CsBiS₂ [#160] was studied in HLE16, where its directionally averaged hole effective mass (harmonic mean) equals 2.508 m₀.